compound	symmetry	functional	remark	formation energy [eV/atom]
KLiUSe3	Cmcm	r2SCAN+rVV10	-	-1.6
SrCo$_{2}$GeP	I4mm, no. 107	r2SCAN+rVV10	-	-0.6
TaPdNi2Ge2	P4mm	SCAN	doubtful: it includes the strain energy of another functional's geometry	-0.4
TiVGeC	P6$_{3}$mc, no. 186	r2SCAN	-	-0.7
Co3Al4	R-3m	r2SCAN	-	-0.4
TiNbSi	P$\bar{6}$2m, no. 189	r2SCAN	-	-0.7
AgIr$_{4}$S$_{8}$	C2/m, no. 12	r2SCAN	-	-0.5
KBaZrTaO$_{6}$	F$\bar{4}$3m, no. 216	r2SCAN	-	-3.3